DFT results

Task: estimate the rev-vdW-DF2 result for the neutral ruthenium vacancy (V(Ru)) in LaYRu4 (space group F-43m, no. 216) (supercell of 24 atoms).
Answer: density of states within about 0.4 eV of the Fermi energy 1.257 states/eV per atom

Task: estimate the r²SCAN result for TaNb2Ga2 (space group P4/mbm, no. 127).
Answer: unscreened Drude plasma energy 3.73 eV, lowest unscreened intraband plasma energy over electric-field directions 3.05 eV, lowest plasmon frequency 19.29 eV, solar absorptance of an opaque sample 46 %, visible transmittance T_vis at a film thickness of 10 nm 25 % and width of the photon-energy range with hyperbolic dispersion 0.00 eV

Task: estimate the r²SCAN+rVV10 result for C5H8O5Zn (space group P2_1/c, no. 14).
Answer: energy above the convex hull 95 meV/atom, cohesion energy 4.60 eV atom⁻¹ and theoretical density 2.14 g/cm³

Q: What does r²SCAN+rVV10 give for CsLiSn2 (space group R-3m)?
A: The average surface energy of the equilibrium crystal shape is 0.41 J m⁻², the flatness of the equilibrium crystal habit is 1.08, the crystal elongation from the Wulff construction is 1, the ECS sphericity is 0.96 and the energy of formation for a particle 5 nanometres in size is -0.241 eV atom⁻¹.